Simulation summary

compound, symmetry, system, theory, remark, result
TeI₃, Cm, -, rVV10, -, V/N 42.0 Å³ per atom
Ge2S3, Pnma, -, r2SCAN+rVV10, -, specific heat at constant volume at 298 K 0.467 kJ/(kg K)
Zn₃PtLi, Cmcm, -, the RPA on formation and cohesion (on r2SCAN's orbitals), -, RPA cohesive energy 2.51 eV per atom; random-phase-approximation (RPA) formation energy -0.441 eV per atom
Sn₇TiO₁₆, Immm, point defect Oᵢ, r2SCAN with HSE06 band edges, further charges may be stable, trap level E_t − E_v (0/2-) 3.06 eV; trap depth E_c − E_t (0/2-) 0.32 eV
CoYSi, P4/nmm, -, r2SCAN meta-GGA, the magnetic order is undecided, magnetization M 0.09 μB per atom
VCrTe₄, C2/m, -, r2SCAN+rVV10, -, formation enthalpy -0.40 eV per atom
KH₃Cl₄, R3̄c, -, r2SCAN meta-GGA, -, highest phonon frequency ω_max 2319 cm-1; phonon band centre 473 cm-1; θ_D (from mean phonon frequency) 908 K; largest gap in the vibrational density of states (VDOS) 1423 cm-1; zero-point energy correction 88.0 meV/atom; specific heat at constant volume at 298 K 0.812 kJ/(kg K)
Ni₂La₂O₅, P4₂/m, -, r2SCAN+U, -, frequency of the strongest IR mode 378 cm-1; intensity of the strongest IR band 1831 km/mol; total infrared absorption intensity 5725 km/mol; highest polar LO phonon frequency 606 cm-1
Cu₂Te₂O₅Cl₂(100) surface, P4̄, "outermost layer a half-occupied layer of O, subsurface Cl, from the bulk band edges", r2SCAN meta-GGA, -, surface EA 5.74 eV
ordered Mg₀.₈Cd₀.₂Se, R3m, -, DFT (PBEsol), -, V/N 26.6 Å³ per atom
C₁₄H₁₄Cl₂N₂O₄Pt, C2/c, -, r2SCAN+rVV10, -, E_coh (SOC) 4.89 eV per atom
CuPd(110)/corundum-type Ga₂O₃(011̄2), -, -, r2SCAN+rVV10, this method failed a lab check: a work of adhesion's change between two substrates, interfacial work of separation 1.56 J m-2; W_ad (capped at 2γ_metal) 1.56 J m-2; equilibrium wetting angle θ_eq 102 °
PuCeBr₆, C2/m, -, r2SCAN+rVV10 shifted to the HSE06 gap, -, optical absorption edge at 1 μm⁻¹ (direct transitions only) 4.26 eV; calculated onset–gap separation (E_onset − E_gap) 0.89 eV; optical absorption edge at 10 μm⁻¹ (direct transitions only) 4.80 eV; absorption coefficient at 589 nm from direct transitions 0.00 per μm; theoretical maximum power conversion efficiency of a 0.5 μm thick solar cell from direct absorption 0.2 %
Co₄MgCa, F4̄3m, +1.5% uniaxial strain along [001], PET-OMat-S (machine-learned potential), -, V/N 14.6 Å³ per atom
Y2CuO2, I4/mmm, -, HSE06 hybrid DFT, -, wavenumber of the lowest-lying optical phonon at the Brillouin zone centre (negative if imaginary) 68.51 cm-1
Al₂ZnRh₃, P4/mmm, -, r2SCAN meta-GGA, -, formation enthalpy -0.98 eV per atom
Ta₂MnF₁₂, -, atomically thin sheet, HSEsol, -, ionization potential (IP) 9.15 eV
Na2SrCeCl8, P2/m, -, r2SCAN+rVV10, -, Sr NQCC (absolute value) 71.7 MHz; highest ν_NQR(Sr) 11.7 MHz
ordered ZnGa₁.₅Al₀.₅O₄, R3̄m, -, HSE06 hybrid DFT, -, calculated lowest direct bandgap 4.885 eV
monolayer HfSe₃ stacked on monolayer GaS, -, -, r2SCAN+rVV10 with HSE06 band edges, this method failed a lab check: barrier for holes, E_v(bottom layer) - E_v(top layer) -1.13 eV
Ni2CuAl, P4/mmm, -, r2SCAN meta-GGA, -, interband imaginary permittivity ε″ at 0.5 eV 36; interband imaginary permittivity ε″ at 0.75 eV 64; interband imaginary permittivity ε″ at 1 eV 66; interband imaginary permittivity ε″ at 1.25 eV 44; interband imaginary permittivity ε″ at 1.5 eV 32; interband imaginary permittivity ε″ at 2 eV 17
Cr₃GaMn₂Se₈, R3̄m, -, r2SCAN meta-GGA, -, "calculated smallest direct band-gap energy E_g,dir 0.63 eV"
ScRbFr₂Br₆, Fm3̄m, -, r2SCAN+rVV10, -, V/N 39.2 Å³ per atom
α-Mg₂C₃, -, -, r2SCAN+rVV10, doubtful, hole effective mass (harmonic mean over directions) 1.238 m_e